Task: estimate the DFT-r2SCAN result for a 6H-perovskite Ba3CaSb2O9(001) slab (outermost layer half a layer of BaO, subsurface O and Sb, from the bulk band edges).
Answer: surface ionisation energy 6.19 eV

Q: What does DFT-HSE06 give for the (001) surface of InGa7N8 (Cm) (ending in Ga2N2 over InGaN2, from the bulk band edges)?
A: The surface ionisation energy is 6.67 eV.

Task: estimate the DFT-r2SCAN result for a lithium beryllium silicate(011) slab (Pc) (outermost layer half a layer of Li, subsurface O, from the bulk band edges).
Answer: surface ionisation energy 7.64 eV

Q: What does r²SCAN+rVV10 give for the (0001) surface of TlTmSe2 (R-3m) (ending in half a plane of Tl over Se, from the bulk band edges) (remark: 4f levels left out)?
A: The surface ionisation energy is 3.63 eV.

Task: estimate the r²SCAN+rVV10 result for a beryllium telluride(001) slab (P4/nmm).
Answer: surface ionisation energy 5.11 eV

Task: estimate the r²SCAN+rVV10 result for a Ba2AlS4(100) slab (P-1) (outermost layer S, subsurface AlS, from the bulk band edges).
Answer: surface ionisation energy 5.18 eV

Task: estimate the DFT-r2SCAN result for an α-iron tetraphosphide(001) slab (P21/c) (outermost layer P, subsurface 2 P and P, from the bulk band edges).
Answer: surface ionisation energy 5.38 eV

Task: estimate the r²SCAN+rVV10 result for a SnSbBS4(001) slab (P21) (outermost layer SbS, subsurface BS, from the bulk band edges).
Answer: surface ionisation energy 5.46 eV

Q: What does DFT-r2SCAN give for a SrBi6O4(PO4)4(001) slab (P-1)?
A: The surface ionisation energy is 6.05 eV.

Q: What does DFT-HSE06 give for a BaAg2MgV2O8(11-20) slab (P-3) (outermost layer half a layer of O, subsurface half a layer of O and O, from the bulk band edges)?
A: The surface ionisation energy is 7.20 eV.

Q: What does DFT-r2SCAN give for a γ-trigermanium tetranitride(111) slab (Fd-3m) (outermost layer half a layer of Ge, subsurface Ge and 4 N, from the bulk band edges)?
A: The surface ionisation energy is 6.10 eV.

Task: estimate the DFT-HSE06 result for the (101) surface of Ca4(CN2)N2 (Pnma) (ending in Ca over N, N (out of CN), Ca, C (out of CN) and N, from the bulk band edges).
Answer: surface ionisation energy 3.16 eV

Q: What does r²SCAN+rVV10 give for a SrAlSnH(11-20) slab (P3m1)?
A: The surface ionisation energy is 4.07 eV.

Task: estimate the DFT-r2SCAN result for the (10-10) surface of AlPO4 (P6222) (ending in half a plane of AlP over 2 O, from the bulk band edges).
Answer: surface ionisation energy 8.28 eV

Q: What does r²SCAN+rVV10 give for an Ag2HgSnTe3S(11-1) slab (Cm) (outermost layer Ag, subsurface Te, from the bulk band edges)?
A: The surface ionisation energy is 5.27 eV.

Task: estimate the DFT-r2SCAN result for an InAl2N3(310) slab (Cmc21) (outermost layer InAlN2, subsurface Al, from the bulk band edges).
Answer: surface ionisation energy 5.99 eV